DFT results

| Crystal | Symmetry | Case | Theory | Remark | Result | measured |
|---|---|---|---|---|---|---|
| Ca₂CeNbN₄ | P2/m, No. 10 | - | r²SCAN | - | E_hull 71 meV atom⁻¹; E_coh 5.63 eV per atom; DOS at E_F 0.41 per eV per atom; γ_band 7.68 mJ/(mol K²); ρ_calc 5.57 g/cm3 | - |
| NbSi | Cmcm | - | r2SCAN, harmonic | - | band-edge frequency ratio f_upper/f_lower of the first phononic bandgap calculated with r2SCAN (1 if no gap exists) 1.37; zero-point vibrational energy (ZPVE) from the r2SCAN meta-GGA 49.0 meV atom⁻¹; r²SCAN-calculated S_vib at 298 K 47.6 J/(mol K) | - |
| W₂OsB₂ | Pnnm, No. 58 | - | r²SCAN | - | E_hull 35 meV atom⁻¹; E_coh 7.56 eV per atom; DOS at E_F 0.48 per eV per atom; γ_band 5.60 mJ/(mol K²); ρ_calc 17.25 g/cm3; heat of formation with spin-orbit effects included -0.250 eV per atom | - |
| CuHgMn₂O₆ | C2/m, No. 12 | - | harmonic phonons (r2SCAN+U, with PBEsol+U's Born charges) | - | upper limit over lower limit of the lowest-frequency gap in the r2SCAN+U phonon spectrum (set to 1 without a gap) 1; phonon zero-point energy E_ZP from r2SCAN with a Hubbard U correction 70.5 meV atom⁻¹; vibrational entropy at 298 K (r2SCAN+U) 185 J/(mol K); r2SCAN+U harmonic constant-volume heat capacity at 298 K 185 J/(mol K); volumetric specific heat at 298 K from r2SCAN+U harmonic phonons 2.372 MJ/(m³·K) | - |
| Ni4Cu2Si7 | C2/m | - | r²SCAN | - | E_hull 16 meV atom⁻¹; E_coh 4.86 eV per atom; DOS at E_F 0.16 per eV per atom; γ_band 5.1 mJ/(mol K²); ρ_calc 5.47 g/cm3 | - |
| ScCuSe₂ | C2/m, No. 12 | - | GGA-PBEsol | - | minimum optical phonon frequency ω_min at the Γ point (imaginary modes negative) 74.79 cm-1; mean coefficient of linear thermal expansion at T = 300 K 13.72 10⁻⁶/K; average Grüneisen parameter at 300 K 1.315; C_p at 300 K 96.16 J/(mol K); entropy at 298.15 K 139.76 J/(mol K) | - |
| Fe2B | I4/mcm | -1.2% biaxial strain in the (001) plane | PBEsol+DMFT | - | γ 29.958 mJ/(mol K²) | unstrained Fe2B (I4/mcm): Sommerfeld coefficient 10.641 mJ/(mol K²) |
| amorphous Fe65P19B16 | - | - | r²SCAN | a learned potential made the glass | S_vib at T = 300 K 2.98 k_B per atom; zero-point energy per atom 50.0 meV atom⁻¹ | - |